First-principles data

r2SCAN+SOC run on La2YSbO7 [#74] finished: energy separation of the spin-split valence bands = 0.00 meV, spin-splitting parameter α of the valence band = 0.00 eV Å, magnitude of the conduction-band spin splitting = 0.00 meV, conduction-band spin-splitting coefficient α = 0.00 eV Å
r2SCAN+SOC run on Li2ScInS4 [#10] finished: energy separation of the spin-split valence bands = 0.00 meV, spin-splitting parameter α of the valence band = 0.00 eV Å, magnitude of the conduction-band spin splitting = 0.00 meV, conduction-band spin-splitting coefficient α = 0.00 eV Å
r2SCAN+SOC run on LaAc3Al4O12 [R-3m] finished: energy separation of the spin-split valence bands = 0.00 meV, spin-splitting parameter α of the valence band = 0.00 eV Å, magnitude of the conduction-band spin splitting = 0.00 meV, conduction-band spin-splitting coefficient α = 0.00 eV Å
r2SCAN+SOC run on Li2U3V2O15 [#141] finished: energy separation of the spin-split valence bands = 0.00 meV, spin-splitting parameter α of the valence band = 0.00 eV Å, magnitude of the conduction-band spin splitting = 0.00 meV, conduction-band spin-splitting coefficient α = 0.00 eV Å
r2SCAN+SOC run on C8H10Cl2O2Ru [P-1] finished: energy separation of the spin-split valence bands = 0.00 meV, spin-splitting parameter α of the valence band = 0.00 eV Å, magnitude of the conduction-band spin splitting = 0.00 meV, conduction-band spin-splitting coefficient α = 0.00 eV Å
r2SCAN+SOC run on AgBiCr4O14 [#79] finished: energy separation of the spin-split valence bands = 26 meV, spin-splitting parameter α of the valence band = 0.09 eV Å, magnitude of the conduction-band spin splitting = 30 meV
r2SCAN+SOC run on PbAs2Se4 [#166] finished: energy separation of the spin-split valence bands = 0.00 meV, spin-splitting parameter α of the valence band = 0.00 eV Å, magnitude of the conduction-band spin splitting = 0.00 meV, conduction-band spin-splitting coefficient α = 0.00 eV Å
r2SCAN+SOC run on NaRaSc(BO3)2 [R-3] finished: energy separation of the spin-split valence bands = 0.00 meV, spin-splitting parameter α of the valence band = 0.00 eV Å, magnitude of the conduction-band spin splitting = 0.00 meV, conduction-band spin-splitting coefficient α = 0.00 eV Å